DFT results

We ran r2SCAN+rVV10 on Fm-3m Ir(110) on C2/m Sc2Si2O7(110) and found that its shortest distance across is 2.11 Å and its interface dipole is 0.55 eV. When a film of cubic DyH2(111) on cubic ZnSe2(100) is calculated with r2SCAN+rVV10, the shortest distance across is 2.68 Å and the interface dipole is -1.47 eV.